First-principles data

Within SevenNet-0 (machine-learned potential), AuInSSe (I212121) is found to have a lowest optical phonon at the zone centre (negative if imaginary) of -32.44 cm⁻¹. TaRh (P2_1/m) was studied in PBEsol, where its lowest optical phonon at the zone centre (negative if imaginary) equals 78.08 cm⁻¹, its electron-phonon coupling constant λ equals 0.523 and its electrons' mean free path at 300 K equals 5.627 nm. Within r2SCAN, BaCdSe2O6 (R-3) is found to have a lowest optical phonon at the zone centre (negative if imaginary) of 67.56 cm⁻¹. Within HSE06, MgTiPdIn (F-43m) is found to have a lowest optical phonon at the zone centre (negative if imaginary) of 65.45 cm⁻¹. Within PBEsol+D3, β-mercuric sulfide (uniaxially strained by -0.5% along [001]) (remark: doubtful: the differences between the cells may be largely numerical noise or rounding) is found to have a lowest optical phonon at the zone centre (negative if imaginary) of 215.0 cm⁻¹. Within PBEsol, YScSe2 (P4/mmm) is found to have a lowest optical phonon at the zone centre (negative if imaginary) of 56.60 cm⁻¹. SrAg2AlGe (Imm2) was studied in r2SCAN, where its lowest optical phonon at the zone centre (negative if imaginary) equals 57.18 cm⁻¹. LaTi2NiPd (I4mm) was studied in HSE06, where its lowest optical phonon at the zone centre (negative if imaginary) equals 97.55 cm⁻¹. Within r2SCAN, Zr2CoIr3In2 (C222) (+3% biaxial strain parallel to (010), zero out-of-plane strain) is found to have a lowest optical phonon at the zone centre (negative if imaginary) of 43.29 cm⁻¹. Within optB88-vdW, PtS2Cl6 (P-1) is found to have a lowest optical phonon at the zone centre (negative if imaginary) of 61.23 cm⁻¹. SrMgO2 (P4/nmm) was studied in rigid-ion Morse (force field), where its lowest optical phonon at the zone centre (negative if imaginary) equals 74.41 cm⁻¹. Within PBEsol, PdAl (P2_13) (+2% biaxial strain parallel to (001), zero out-of-plane strain) is found to have a lowest optical phonon at the zone centre (negative if imaginary) of 117.9 cm⁻¹. Within r2SCAN+rVV10, HfTiSe4 (C2/m) is found to have a lowest optical phonon at the zone centre (negative if imaginary) of -61.48 cm⁻¹. Within HSEsol, Si5C (P3m1) (at a pressure of 6 GPa) is found to have a lowest optical phonon at the zone centre (negative if imaginary) of 95.16 cm⁻¹. ordered In0.5Ga0.5Se (P3m1) (at a pressure of 1.5 GPa) was studied in rVV10, where its lowest optical phonon at the zone centre (negative if imaginary) equals 24.46 cm⁻¹. Within SevenNet-l3i5+D3(BJ) (machine-learned potential), BiNO2F6 (Cmmm) (at a pressure of 1.5 GPa) is found to have a lowest optical phonon at the zone centre (negative if imaginary) of -46.78 cm⁻¹. Within PET-OMat-S (machine-learned potential), LiInTe2 (P-3m1) (-0.75% uniaxial strain along [11-20]) is found to have a lowest optical phonon at the zone centre (negative if imaginary) of 74.16 cm⁻¹. CuAuIn4 (P4/mmm) was studied in PBEsol, where its lowest optical phonon at the zone centre (negative if imaginary) equals 66.84 cm⁻¹. Within PBEsol, TiIrGe (P-6m2) (-1.5% uniaxial strain along [0001]) is found to have a lowest optical phonon at the zone centre (negative if imaginary) of 110.1 cm⁻¹. Within LDA, 1T-titanium(IV) sulfide (+2.4% shear, axes [1-100] and [11-20]) is found to have a lowest optical phonon at the zone centre (negative if imaginary) of 178.8 cm⁻¹. CaIn2O4 (Fd-3m) was studied in r2SCAN+D3(BJ), where its lowest optical phonon at the zone centre (negative if imaginary) equals 93.51 cm⁻¹, its mean electronic relative permittivity equals 3.706, its long-wavelength refractive index (mean over directions) equals 1.925 and its birefringence (extraordinary less ordinary index) equals 0.000. Within PBEsol, ordered Sr0.5Ca0.5Br (R-3m) is found to have a lowest optical phonon at the zone centre (negative if imaginary) of 32.40 cm⁻¹. rubidium zinc chloride (I4/mmm) was studied in r2SCAN, where its lowest optical phonon at the zone centre (negative if imaginary) equals 57.63 cm⁻¹. Within PBEsol, KTlPb2Cl6 (R3) (+3% biaxial strain in the (10-10) plane, other dimensions held) is found to have a lowest optical phonon at the zone centre (negative if imaginary) of 34.39 cm⁻¹, a mean electronic relative permittivity of 3.746 and a long-wavelength refractive index (mean over directions) of 1.935. As measured, unstrained H2CdO2 (P-3m1) has a refractive index of 1.802 (at 589 nm, middle principal value). H2CdO2 (Cm) (+2% biaxial strain in the (001) plane) was studied in r2SCAN, where its lowest optical phonon at the zone centre (negative if imaginary) equals 69.88 cm⁻¹, its mean electronic relative permittivity equals 3.208 and its long-wavelength refractive index (mean over directions) equals 1.791. TiTaV2Ge2 (P4mm) was studied in SevenNet-0 (machine-learned potential), where its lowest optical phonon at the zone centre (negative if imaginary) equals 89.21 cm⁻¹. Within EAM (force field), TaW3 (Immm) ((001)-plane biaxial strain: -1%) is found to have a lowest optical phonon at the zone centre (negative if imaginary) of 117.1 cm⁻¹. Within SevenNet-0 (machine-learned potential), Hf2TiN (P6_3/mmc) is found to have a lowest optical phonon at the zone centre (negative if imaginary) of 24.41 cm⁻¹. SrPt2Zn3 (P6/mmm) (+1.12% shear, axes [11-20] and [1-100]) was studied in PBEsol, where its lowest optical phonon at the zone centre (negative if imaginary) equals 85.02 cm⁻¹. B5PAsSb3 (R3m) ((10-10)-plane biaxial strain: +1.5%) was studied in HSE06, where its lowest optical phonon at the zone centre (negative if imaginary) equals 73.18 cm⁻¹. In4AlPAs4 (R3m) was studied in r2SCAN, where its lowest optical phonon at the zone centre (negative if imaginary) equals 35.10 cm⁻¹. Ca2AuCuP2 (P-6m2) (+1% biaxial strain in the (10-10) plane) was studied in r2SCAN, where its lowest optical phonon at the zone centre (negative if imaginary) equals 73.24 cm⁻¹.